DFT results

1. O₆OsSr₂Y in P2₁/c, at a temperature of 600 K: r2SCAN lattice thermal conductivity (a) 1.9 W/(m K), lattice thermal conductivity (b) 1.8 W/(m K), lattice thermal conductivity (c) 1.9 W/(m K)
2. α-quartz silicon(IV) oxide, complex formed by a gallium-on-silicon substitution and a hafnium-on-silicon substitution (Ga_Si–Hf_Si): HSE06 (remark: Ga_Si–Hf_Si(+1) has rearranged away from the named sites; the host may rearrange around Ga_Si–Hf_Si(+1)) binding energy (positive if they attract) (Fermi level at the valence band's top) 0.39 eV
3. BBe₂O₇PPb in Pc: r2SCAN calculated band gap 4.56 eV
4. F₆RuSr in C2: r2SCAN cohesive energy 4.53 eV/atom, density 4.03 g/cm³
5. CoPd₄Sc₅ in P4/mmm: r2SCAN mean Bader charge (Sc) 1.56 e, mean Bader charge (Co) -1.50 e, mean Bader charge (Pd) -1.58 e
6. B₂Ca₃N₄ in Pnnm, beryllium-on-boron substitution (Be_B), Wyckoff position 8h (0.24, 0.0, 0.26): HSE06 (remark: further charges may be stable) transition level above valence band (0/-1) 0.67 eV, transition level below conduction band (0/-1) 2.90 eV
7. As₂BaRuTa in I4̄m2: r2SCAN (remark: metallic, and in good metals electrons carry most of the heat) electronic thermal conductivity by Wiedemann Franz at 300 K 8.3 W/(m K), bulk over shear modulus 3.44, longitudinal sound speed 3.79 km/s, transverse sound speed 1.73 km/s, mean sound speed 1.95 km/s, Debye temperature 206 K, minimum lattice thermal conductivity 0.51 W/(m K)
8. Mg₂O₃V in Fddd: HSE06 formation energy -2.70 eV/atom
9. H₅Rb₇Se in Cmcm: r²SCAN+rVV10 field gradient Vzz (Se) -8.49 ×10²¹ V/m², field gradient's asymmetry (Se) 0.07
10. Co₃Fe in Immm: r2SCAN wavelength (dip in reflectance) 620 nm, reflectance (dip in reflectance) 50 %
11. aluminium orthoborate (AlBO₃) in C2/m: HSE06 calculated least direct gap 8.46 eV
12. Cs₂Cu₂F₆Ni in C2/m: r²SCAN+U shifted to the HSE06 gap refractive index at 589 nm (along b) 1.63, refractive index at 589 nm (along a) 1.67, refractive index at 589 nm (perpendicular to the ab plane) 1.78